Calculated properties

Formula, Symmetry, Method, Remark, Result
C4H7BrINO2, Cc, DFT (r2SCAN), -, unit cell volume 897.7 Å³; number of formula units Z 4
Mg3SSe2, #156, DFT-PBEsol, -, unit cell volume 149.4 Å³; number of atoms in the cell 6
plumbous oxide, #31, DFT (LDA), doubtful, unit cell volume 70.56 Å³; number of atoms in the cell 4; volume per atom 17.64 Å³
NaNbO2F2, P21/c, DFT (r2SCAN), -, unit cell volume (Z = 4) 318.2 Å³
Mg2Ir2Zn, Immm, DFT (r2SCAN), -, unit cell volume (10 atoms) 168.9 Å³
intermetallic Sr2Au3Bi, #11, r2SCAN+rVV10, -, unit cell volume 312.8 Å³; number of atoms in the cell 12
Al2CF2, I-4m2, r2SCAN+D4, -, unit cell volume 121.7 Å³; number of formula units Z 2
mercury aluminum telluride (HgAl2Te4), #82, DFT-PBE, -, unit cell volume (14 atoms) 472.5 Å³